Simulation summary

[HSE06+D3] Kr (P6₃/mmc, no. 194), pressure: 0.5 GPa: calculated smallest direct gap = 8.701 eV, hole effective mass mh* harmonically averaged over directions = 2.208 m0; vs experiment: Kr (solid, Fm-3m) at ambient pressure: band gap = 11.7 eV
[r2SCAN] Zr₃TiSb₂P₂ (P3m1, no. 156): mean Bader charge on zirconium atoms = 1.58 e, mean Bader charge on titanium atoms = 1.41 e, mean Bader charge on antimony atoms = -1.21 e, mean Bader charge on phosphorus atoms = -1.86 e